SG4 run on tetragonal CaAuLiGe₂ [#119] finished: cell volume V = 188.5 Å³, number of atoms in the cell = 10